Simulation summary

## Al2NP in Pmc2_1, (010)-plane biaxial strain: -3%
DFT-PBEsol results
lowest zone-centre optic mode frequency (negative when imaginary): 125.5 1/cm
lattice thermal conductivity at 300 K, averaged over x, y and z: 50.34 W m-1 K-1
lattice thermal conductivity (κ_xx + κ_yy + κ_zz)/3 at 300 K with one isotope per element: 50.35 W m-1 K-1

## Ba4S3O in C2/m
DFT-PBEsol results
lowest zone-centre optic mode frequency (negative when imaginary): -39.61 1/cm
⟨ε_∞⟩: 5.183
directionally averaged long-wavelength refractive index: 2.277

## Be3ZnSe4 in P-43m, at 5 GPa
PET-OMat-S (machine-learned potential) results
lowest zone-centre optic mode frequency (negative when imaginary): 94.56 1/cm

## AlIn6As6Sb in R3m, external pressure of 4 GPa
DFT-r2SCAN results
lowest zone-centre optic mode frequency (negative when imaginary): 22.42 1/cm